First-principles data

[r²SCAN with HSE06 band edges] cubic SnS2 (stannic sulfide) in No. 227, F substituting for S (F_S), under the most favorable growth conditions for the defect (remark: further charges may be stable): ΔE_f(q = +1) with the Fermi energy at the VBM = -1.12 eV, ΔE_f(q = -1) with the Fermi energy at the VBM = 3.01 eV
[r²SCAN with HSE06 band edges] Cd2SiAs4 in Pnma, N on As's site, site 8d at 0.04 -0.01 0.67, in the growth that favours it most: ΔE_f(q = 0) with the Fermi energy at the VBM = 2.88 eV
[r²SCAN with HSE06 band edges] orthorhombic Li2O (dilithium oxide) in No. 62, Na substituting for Li (Na_Li), 4c position, (x, y, z) = (0.01, 0.25, 0.16), growth chemical potentials minimizing the defect's E_form: ΔE_f(q = +1) with the Fermi energy at the VBM = -0.44 eV, ΔE_f(q = 0) with the Fermi energy at the VBM = 0.44 eV
[r²SCAN+rVV10 with HSE06 band edges] orthorhombic SbAsSe3 in No. 62, N substituting for Se (N_Se), 4c position, (x, y, z) = (0.3, 0.25, 0.71), growth chemical potentials minimizing the defect's E_form: ΔE_f(q = +1) with the Fermi energy at the VBM = 3.04 eV, ΔE_f(q = 0) with the Fermi energy at the VBM = 2.93 eV, ΔE_f(q = -1) with the Fermi energy at the VBM = 2.94 eV
[r²SCAN+rVV10 with HSE06 band edges] triclinic As2Se3 (diarsenic triselenide) in No. 2, Se vacancy (V_Se), 2i, frac. coords. 0.32 0.78 0.89, growth conditions minimizing the defect's E_form (remark: further charges may be stable; From another starting structure this defect rearranged the whole cell, so a lower form exists, its energies are upper limits, and its levels may be wrong): ΔE_f(q = +1) with the Fermi energy at the VBM = 1.11 eV, ΔE_f(q = 0) with the Fermi energy at the VBM = 0.75 eV
[r²SCAN with HSE06 band edges] orthorhombic ordered Sr2.5Ca0.5AlO4F in No. 42, La substituting for Sr (La_Sr), Wyckoff position 8d at (0.17, 0, 0.34), chemical potential limit that minimizes the defect formation energy (remark: further charges may be stable): ΔE_f(q = +1) with the Fermi energy at the VBM = -3.36 eV, ΔE_f(q = -1) with the Fermi energy at the VBM = 8.22 eV
[r²SCAN+rVV10 with HSE06 band edges] C2H9BKN in P21/c, N vacancy, in equilibrium with the phases into which the crystal would decompose: ΔE_f(q = +1) with the Fermi energy at the VBM = -0.91 eV, ΔE_f(q = 0) with the Fermi energy at the VBM = 0.51 eV, ΔE_f(q = -1) with the Fermi energy at the VBM = 3.80 eV
[r²SCAN with HSE06 band edges] orthorhombic Mg2GeO4 (magnesium orthogermanate) in No. 74, Ge-on-Mg antisite defect (Ge_Mg), 4c position, (x, y, z) = (0.25, 0.25, 0.25), growth chemical potentials minimizing the defect's E_form (remark: further charges may be stable): ΔE_f(q = +2) with the Fermi energy at the VBM = -5.91 eV
[r²SCAN with HSE06 band edges] rhombohedral AlGaO3 in No. 155, H interstitial (H_i), under the most favorable growth conditions for the defect: ΔE_f(q = +1) with the Fermi energy at the VBM = -1.72 eV, ΔE_f(q = -1) with the Fermi energy at the VBM = 8.52 eV
[r²SCAN with HSE06 band edges] monoclinic AlCuTeSe in No. 9, H interstitial (H_i), under the most favorable growth conditions for the defect (remark: further charges may be stable): ΔE_f(q = +1) with the Fermi energy at the VBM = 1.22 eV, ΔE_f(q = 0) with the Fermi energy at the VBM = 1.95 eV, ΔE_f(q = -1) with the Fermi energy at the VBM = 2.63 eV
[r²SCAN+rVV10 with HSE06 band edges] monoclinic ICl3 (iodine(III) chloride) in No. 14, O substituting for Cl (O_Cl), 4e site (0.25, 0.75, 0.3), in equilibrium with the decomposition products of the host: ΔE_f(q = +1) with the Fermi energy at the VBM = 1.30 eV, ΔE_f(q = 0) with the Fermi energy at the VBM = 1.79 eV, ΔE_f(q = -1) with the Fermi energy at the VBM = 3.37 eV
[r²SCAN+rVV10 with HSE06 band edges] cubic ordered Ga0.25Al0.75Sb in No. 215, Mg substituting for Ga (Mg_Ga), under the most favorable growth conditions for the defect: ΔE_f(q = 0) with the Fermi energy at the VBM = 0.90 eV, ΔE_f(q = -1) with the Fermi energy at the VBM = 0.94 eV
[r²SCAN with HSE06 band edges] Ba3Lu4O9 in R32, F on O's site, site 18f at 0.01 0.46 0.44, in the growth that favours it most (remark: further charges may be stable; The perfect crystal gains by a distortion that a defect or a carrier set off in another calculation, so it is probably unstable at 0 K, and these numbers are for the undistorted form): ΔE_f(q = +1) with the Fermi energy at the VBM = -3.04 eV
[r²SCAN with HSE06 band edges] orthorhombic ordered Sr0.75Ca0.25O in No. 65, Ca interstitial (Ca_i), under the most favorable growth conditions for the defect (remark: further charges may be stable): ΔE_f(q = +2) with the Fermi energy at the VBM = -2.85 eV, ΔE_f(q = 0) with the Fermi energy at the VBM = 6.67 eV
[r²SCAN with HSE06 band edges] cubic Ga5Bi3O12 in No. 230, Bi vacancy (V_Bi), under the most favorable growth conditions for the defect: ΔE_f(q = -1) with the Fermi energy at the VBM = 6.26 eV, ΔE_f(q = -3) with the Fermi energy at the VBM = 6.79 eV
[r²SCAN with HSE06 band edges] monoclinic Ta2O5 (ditantalum pentoxide) in No. 8, Cl substituting for O (Cl_O), 2a site, fractional coordinates 0.59, 0, 0.37, growth limit where the defect forms most readily (remark: further charges may be stable): ΔE_f(q = +1) with the Fermi energy at the VBM = -1.85 eV, ΔE_f(q = 0) with the Fermi energy at the VBM = 2.18 eV
[r²SCAN with HSE06 band edges] monoclinic Al2SrGeO6 in No. 15, F substituting for O (F_O), Wyckoff position 8f (0.18, 0.02, 0.08), at the chemical potential limit most favorable to the defect (remark: further charges may be stable): ΔE_f(q = +1) with the Fermi energy at the VBM = -1.91 eV, ΔE_f(q = 0) with the Fermi energy at the VBM = 2.38 eV, ΔE_f(q = -1) with the Fermi energy at the VBM = 8.21 eV
[r²SCAN with HSE06 band edges] Ba3MgSb2O9 in P63/mmc, Li on Mg's site, in the growth that favours it most (remark: further charges may be stable): ΔE_f(q = 0) with the Fermi energy at the VBM = 1.61 eV, ΔE_f(q = -1) with the Fermi energy at the VBM = 2.39 eV
[r²SCAN with HSE06 band edges] BeTe in F-43m, interstitial Be, in the growth that favours it most: ΔE_f(q = +2) with the Fermi energy at the VBM = 1.12 eV, ΔE_f(q = +1) with the Fermi energy at the VBM = 2.29 eV, ΔE_f(q = 0) with the Fermi energy at the VBM = 4.08 eV, ΔE_f(q = -1) with the Fermi energy at the VBM = 6.88 eV, ΔE_f(q = -2) with the Fermi energy at the VBM = 7.98 eV
[r²SCAN with HSE06 band edges] CdZn4Se5 in R3m, interstitial H, in the growth that favours it most: ΔE_f(q = +1) with the Fermi energy at the VBM = 0.90 eV, ΔE_f(q = 0) with the Fermi energy at the VBM = 2.75 eV, ΔE_f(q = -1) with the Fermi energy at the VBM = 3.55 eV
[r²SCAN with HSE06 band edges] Ba2ZnSi2O7 in C2/c, Al on Si's site, in the growth that favours it most (remark: further charges may be stable): ΔE_f(q = +1) with the Fermi energy at the VBM = 1.94 eV, ΔE_f(q = 0) with the Fermi energy at the VBM = 1.68 eV, ΔE_f(q = -1) with the Fermi energy at the VBM = 3.28 eV
[r²SCAN+rVV10 with HSE06 band edges] K2Au2SnS4 in P-1, Mn on Sn's site, in the growth that favours it most: ΔE_f(q = -1) with the Fermi energy at the VBM = 1.99 eV, ΔE_f(q = -2) with the Fermi energy at the VBM = 4.03 eV, ΔE_f(q = -3) with the Fermi energy at the VBM = 7.38 eV
[r²SCAN+rVV10 with HSE06 band edges] orthorhombic BiSbSe3 in No. 62, Se-on-Sb antisite defect (Se_Sb), under the most favorable growth conditions for the defect: ΔE_f(q = +1) with the Fermi energy at the VBM = 0.24 eV, ΔE_f(q = 0) with the Fermi energy at the VBM = 0.97 eV, ΔE_f(q = -1) with the Fermi energy at the VBM = 1.78 eV
[r²SCAN with HSE06 band edges] monoclinic VMgBiO5 in No. 14, O vacancy (Vac_O), 4e position (0.24, 0.03, 0.98), grown under conditions most conducive to this defect (remark: further charges may be stable): ΔE_f(q = +2) with the Fermi energy at the VBM = -3.38 eV, ΔE_f(q = +1) with the Fermi energy at the VBM = -0.59 eV, ΔE_f(q = 0) with the Fermi energy at the VBM = 2.02 eV
[r²SCAN with HSE06 band edges] orthorhombic NiMg2Na2H6 in No. 62, H vacancy (V_H), Wyckoff position 8d at (0.22, 0.48, 0.87), chemical potentials set by the host's decomposition phases: ΔE_f(q = +1) with the Fermi energy at the VBM = -0.20 eV, ΔE_f(q = 0) with the Fermi energy at the VBM = 0.78 eV, ΔE_f(q = -1) with the Fermi energy at the VBM = 2.41 eV
[r²SCAN+rVV10 with HSE06 band edges] triclinic ordered Sb2Se2.625S0.375 in No. 2, Se vacancy (V_Se), 2i, frac. coords. 0.39 0.7 0.71, growth conditions minimizing the defect's E_form (remark: further charges may be stable): ΔE_f(q = +2) with the Fermi energy at the VBM = -0.58 eV, ΔE_f(q = +1) with the Fermi energy at the VBM = 0.52 eV, ΔE_f(q = 0) with the Fermi energy at the VBM = 1.02 eV
[r²SCAN+rVV10 with HSE06 band edges] rhombohedral SmNaSe2 in No. 166, N substituting for Se (N_Se), under the most favorable growth conditions for the defect: ΔE_f(q = +2) with the Fermi energy at the VBM = 1.55 eV, ΔE_f(q = 0) with the Fermi energy at the VBM = 2.21 eV, ΔE_f(q = -1) with the Fermi energy at the VBM = 2.59 eV
[r²SCAN+rVV10 with HSE06 band edges] monoclinic Hg2P2Se6 in No. 15, F substituting for Se (F_Se), Wyckoff position 8f (0.21, 0.11, 0.16), at the chemical potential limit most favorable to the defect: ΔE_f(q = +1) with the Fermi energy at the VBM = -0.06 eV, ΔE_f(q = -1) with the Fermi energy at the VBM = 2.69 eV
[r²SCAN with HSE06 band edges] rhombohedral PtZnSr3O6 in No. 167, Pt vacancy (V_Pt), under the most favorable growth conditions for the defect (remark: further charges may be stable): ΔE_f(q = +2) with the Fermi energy at the VBM = 5.20 eV, ΔE_f(q = 0) with the Fermi energy at the VBM = 5.22 eV, ΔE_f(q = -1) with the Fermi energy at the VBM = 6.50 eV, ΔE_f(q = -2) with the Fermi energy at the VBM = 6.93 eV, ΔE_f(q = -3) with the Fermi energy at the VBM = 7.65 eV, ΔE_f(q = -4) with the Fermi energy at the VBM = 9.35 eV
[r²SCAN with HSE06 band edges] Ti2Ir2BiAs in Pm, interstitial H, in the growth that favours it most: ΔE_f(q = +1) with the Fermi energy at the VBM = 0.79 eV, ΔE_f(q = -1) with the Fermi energy at the VBM = 2.81 eV, ΔE_f(q = -2) with the Fermi energy at the VBM = 4.19 eV, ΔE_f(q = -3) with the Fermi energy at the VBM = 6.12 eV
[r²SCAN with HSE06 band edges] tetragonal BeHgSe2 in No. 122, Se interstitial (Se_i), under the most favorable growth conditions for the defect: ΔE_f(q = -2) with the Fermi energy at the VBM = 6.44 eV
[r²SCAN with HSE06 band edges] Bi3In5S12 in C2/m, In on Bi's site, site 4i at 0.45 0 0.29, in the growth that favours it most (remark: further charges may be stable): ΔE_f(q = 0) with the Fermi energy at the VBM = 0.60 eV, ΔE_f(q = -1) with the Fermi energy at the VBM = 2.36 eV, ΔE_f(q = -2) with the Fermi energy at the VBM = 4.01 eV